Crystal & Space group & Case & Theory & Remark & Result \\
\hline
B20 cobalt monosilicide & #198 & dilute Y impurity & r2SCAN & it replaces Si & heat of solution at saturation 4.41 eV; change of volume 15.6 Å³ per solute atom \\
tetragonal Zn2OS & #122 & sulfur-on-zinc antisite & HSE06 & further charges may be stable & transition level above valence band (+2/0) 1.10 eV; transition level below conduction band (+2/0) 1.46 eV \\
WRh2Al3 & P4/mmm & - & vdW-DF-cx & - & density of states within about 0.2 eV of the Fermi level 0.630 states/eV per atom \\
amorphous Si58Al36B6 oxide & - & - & r2SCAN with HSE06's shift & a learned potential made the glass & calculated Tauc gap 6.541 eV; refractive index at 633 nm 1.513 \\
PtCu5Ga2 & Pbam & - & r2SCAN & - & states at the Fermi level per eV per atom of its element (Pt 5d) 0.31; states at the Fermi level per eV per atom of its element (Cu 3d) 0.11; states at the Fermi level per eV per atom of its element (Ga 4s) 0.064; states at the Fermi level per eV per atom of its element (Ga 4p) 0.48 \\
monoclinic Rb2Sr2NpS6 & #12 & - & r2SCAN+rVV10 & - & band centre from the valence band top (filled shells, S 3p) -1.32 eV \\
orthorhombic MgMnZrS4 & #74 & - & r2SCAN & - & mean spins with what they induce (Mn) 5 μB \\
a-SiO2/a-HfO2 heterostructure with a ternary oxide interlayer of 75 cation% Ti and 25 cation% W & - & - & r2SCAN & a learned potential made the glass & threshold shift -0.244 V; added thickness 2.94 Å; energy per cation from its crystalline oxide 0.252 eV \\
tetragonal Li2PtCl4 & #123 & - & r2SCAN & - & formation energy -1.29 eV per atom \\
tetragonal La5Bi4As & #139 & - & r2SCAN+rVV10 & - & colour CIELAB (L*) 67; colour CIELAB (a*) -1; colour CIELAB (b*) -1; colour CIELAB (C*) 2 \\
Ba4AuSe3 & Pm-3m & - & r2SCAN+rVV10 & - & states at the Fermi level per eV per atom of its element (Ba 5d) 0.43; states at the Fermi level per eV per atom of its element (Au 5d) 0.022; states at the Fermi level per eV per atom of its element (Se 4p) 0.029 \\
monoclinic Ag2Cr2O7 (silver dichromate) & #12 & - & HSE06 & - & calculated widest gap near the Fermi level 2.536 eV; calculated gap between filled and empty levels 2.536 eV \\